Calculated properties

## SrCuP2O7 (space group P21/c)
r2SCAN meta-GGA results
K0: 74 GPa

## P63/mmc InSe(0001) on C2/c PrNbO4(22-1)
r2SCAN+rVV10 results
work of separation: 0.38 J/m2
d_min (film–substrate): 2.80 angstrom
interface dipole potential: -0.18 eV

## Pt3Ni4 (space group R3)
EAM (force field) results
atomic volume: 12 Å3/atom

## calcium pyrotantalate (space group C2/m), calcium self-interstitial
r2SCAN with HSE06 band edges results
remark: further charges may be stable
number of unpaired electrons per defect of charge +2: 0.00
number of unpaired electrons per defect of charge +1: 1
number of unpaired electrons per defect of charge 0: 0.00